r2SCAN run on TmNiAl2 (Cmcm) finished: unit-cell volume = 272.6 Å³, number of atoms in the cell = 16
EAM (force field) run on Co2NiPt3Cu8 (C2) finished: unit cell volume = 329.3 Å³, number of formula units Z = 2, volume per atom = 11.76 Å³
r2SCAN run on Sr2Zr3O8 (C2/m) finished: volume of the conventional unit cell = 400.3 Å³, number of formula units Z = 2
LDA run on Ti2ZnIn (P4/mmm) finished: cell volume V (Z = 1) = 64.31 Å³